Computed values

[r2SCAN + SOC] Ba3AsN (#194), electron carriers (remark: The undoped crystal's own electrons and holes change the coefficient by 10 μV/K or more up to 10¹⁸ per cm³ at 900 K, and the second set's often at heavier doping and lower temperature too. Those values hang on the gap, and on giving electrons and holes the same relaxation time. r2SCAN usually makes a gap too narrow. HSE06 gives these bands a gap of 1.40 eV): thermopower S with 1e+18 carriers/cm³ at 300 K = -448 uV/K, thermopower S with 1e+19 carriers/cm³ at 300 K = -257 uV/K, thermopower S with 1e+20 carriers/cm³ at 300 K = -103 uV/K, thermopower S with 1e+21 carriers/cm³ at 300 K = -37 uV/K
[HSE06 + SOC] YAg2SbS4 (#10), hole transport: thermopower S with 1e+18 carriers/cm³ at 300 K = 369 uV/K, thermopower S with 1e+19 carriers/cm³ at 300 K = 186 uV/K, thermopower S with 1e+20 carriers/cm³ at 300 K = 104 uV/K, thermopower S with 1e+21 carriers/cm³ at 300 K = 44 uV/K